Computed values

| Compound | Space group | Method | Result |
|---|---|---|---|
| GeNbO3 | Amm2 | SevenNet-0 (machine-learned potential) | unit cell volume 139.5 Å³; number of formula units Z 2; volume per atom 13.95 Å³ |
| Ta4Fe3Co3Si2 | P-6m2 | DFT-r2SCAN | cell volume (Z = 1) 154.1 Å³ |
| ordered Zr0.25Hf0.75O2 | Pmm2 | PET-MAD-S 1.6+D3(BJ) (machine-learned potential) | volume of the unit cell 248.6 Å³; number of atoms in the cell 12 |
| FeCoPd2P2 | P-4m2 | PET-OMat-S (machine-learned potential) | volume of the unit cell 76.53 Å³; number of formula units Z 1 |
| TaW2 | I4/mmm | DFT-PBE | unit cell volume (Z = 2) 100.5 Å³ |
| LuGa3 | Pm-3m | DFT-PBEsol | unit cell volume 71.17 Å³; number of formula units Z 1 |
| SnTe2S8O18F6 | P-1 | HSE06+D3 | volume of the unit cell (35 atoms) 590.8 Å³; volume per atom 16.88 Å³ |
| one-dimensional long-period superstructure PdCu3 | P4/mmm | MEAM (force field) | conventional cell volume 336.9 Å³; number of atoms in the cell 28 |
| TlScSe2 | I4/mcm | DFT-r2SCAN | unit cell volume 462.9 Å³; number of formula units Z 4 |
| vacancy-ordered double perovskite Rb2SnBr6 | Fm-3m | optB86b-vdW | unit cell volume 1201 Å³; number of formula units Z 4; volume per atom 33.36 Å³ |
| TiV2MoSi8 | Pmm2 | PET-MAD-S 1.6 (machine-learned potential) | cell volume 159.1 Å³; number of atoms in the cell 12; volume per atom 13.26 Å³ |
| RuRh3Ga4 | P4/mmm | rMS-RPBEl | unit cell volume 108.7 Å³; number of formula units Z 1 |